HSE06 + SOC run on Sn3BaTe4 [Cmmm], holes in the valence band finished: highest power factor over relaxation time (300 K) = 23 ×10¹⁰ W/(m K² s), highest power factor over relaxation time (600 K) = 52 ×10¹⁰ W/(m K² s), highest power factor over relaxation time (900 K) = 69 ×10¹⁰ W/(m K² s)